First-principles data

Within r²SCAN, Ni3Rh3Ir2 (space group C2/m) is found to have a total spin moment of 3.59 μB/formula unit.

cubic In3Pd4Sb5 (space group P-43m) was studied in r²SCAN, where its net magnetic moment equals 0.00 μB per formula unit.

Within r²SCAN, monoclinic In4Sc2Na3K3O12 (space group C2/m) is found to have a total magnetic moment of 0.00 μB per formula unit.

tetragonal Co2SmB2 (space group I4/mmm) was studied in HSE12 (remark: other calculations of this phase find no net moment), where its magnetic moment equals 5.24 μB/formula unit.

orthorhombic zinc silicon nitride was studied in HSE06+D3, where its total spin moment per formula unit equals 0.00 μB.

cubic Al2Co20MnB7 (space group Fm-3m) was studied in r²SCAN, where its total magnetic moment per formula unit equals 27.21 μB.

triclinic Mo3O5 (space group P-1) was studied in r2SCAN+U, where its total spin moment per formula unit equals 0.00 μB.

CsY2Au6 (space group P6/mmm) was studied in r²SCAN, where its net magnetic moment equals 0.00 μB per formula unit.

rhombohedral AlMnO3 (space group R-3) was studied in SOGGA (remark: not the ground state), where its total spin moment per formula unit equals 4.0 μB.

rhombohedral NiCo2Ta (space group R-3m) was studied in r²SCAN (remark: the magnetic order is undecided), where its magnetic moment per formula unit equals 1.0 μB.

Within r²SCAN, monoclinic TiLa2N3 (space group C2/c) is found to have a total moment μ_tot of 0.00 μB per formula unit.

Within r2SCAN+rVV10, K2SeBr6 (space group P4/mnc) is found to have a magnetic moment per formula unit of 0.00 μB.